Simulation summary

Lu6WO12 (R-3), F on O's site, site 18f at 0.03 0.22 0.4, in the growth that favours it most | r²SCAN with HSE06 band edges | formation energy (EF = Eg/2): -0.64 eV
PbFCl-type NdSF, zirconium substitutional on neodymium, in the growth limit that most favours this defect | r²SCAN with HSE06 band edges (remark: further charges may be stable) | formation energy (EF = Eg/2): 0.19 eV
ZnAg₂SiS₄ (Pc), iron substitutional on zinc, in the growth limit that most favours this defect | r²SCAN with HSE06 band edges | formation energy (EF = Eg/2): 0.02 eV
GaCa₆N₅ (P6₃/mcm), gallium-on-calcium antisite defect, in the growth limit that most favours this defect | r²SCAN with HSE06 band edges | formation energy (EF = Eg/2): 0.28 eV
ZnMg₃O₄ (P4/mmm), oxygen interstitial, in the growth limit that most favours this defect | r²SCAN with HSE06 band edges (remark: further charges may be stable) | formation energy (EF = Eg/2): 3.54 eV
Mg3TeO6 (R-3), Li on Mg's site, in the growth that favours it most | r²SCAN with HSE06 band edges | formation energy (EF = Eg/2): 0.74 eV
kotoite (magnesium orthoborate), silicon substitutional on boron, in the growth limit that most favours this defect | r²SCAN with HSE06 band edges | formation energy (EF = Eg/2): 0.87 eV
Al2SiTe (I-42d), Ti on Al's site, in the growth that favours it most | r²SCAN+rVV10 with HSE06 band edges | formation energy (EF = Eg/2): 2.75 eV
ErNaS₂ (R3̄m), magnesium substitutional on sodium, in the growth limit that most favours this defect | r²SCAN with HSE06 band edges (remark: further charges may be stable) | formation energy (EF = Eg/2): -0.76 eV
Cu₁₀Te₄S₁₃ (Cm), copper interstitial, in the growth limit that most favours this defect | r²SCAN with HSE06 band edges | formation energy (EF = Eg/2): 0.83 eV
NiLa₄O₈ (Cmmm), oxygen vacancy, Wyckoff 4j, x = 0, y = 0.31, z = 0.5, at equilibrium with the decomposition phases | r²SCAN with HSE06 band edges (remark: further charges may be stable; By its imaginary polar vibration the perfect crystal would distort at 0 K, and these numbers are for the undistorted form) | formation energy (EF = Eg/2): 0.60 eV
Y₃O₄Br (Cmcm), fluorine substitutional on oxygen, Wyckoff 4c, x = 0, y = 0.57, z = 0.25, in the chemical potential limit that most favors the defect | r²SCAN with HSE06 band edges (remark: further charges may be stable) | formation energy (EF = Eg/2): -1.54 eV